Compound, Symmetry, System, Functional, Remark, Result
C18H26CuN4O4S2, P-1, -, HSE06, -, largest unsigned sphere-projected magnetic moment among copper sites 0.71 μB
keutschite (Cu₂AgAsS₄), -, -, r2SCAN, -, formation energy -0.2 eV per atom
CrMnZnS₄, Imma, temperature: 600 K, r2SCAN, "metallic, and in good metals electrons carry most of the heat; the lattice part leaves out scattering by electrons, so may be too high", κph ∥ a 4.3 W/(m·K); lattice thermal conductivity along the b axis 5.1 W/(m·K); lattice thermal conductivity along the c axis 4.5 W/(m·K)
amorphous 38.5Ta₂O₅–46.2TiO₂–15.4Nb₂O₅ (mol%), -, -, r2SCAN+rVV10, a learned potential made the glass; this method failed its lab check; its conductivities tend to be low, Allen-Feldman thermal conductivity at 600 K 0.882 W/(m·K)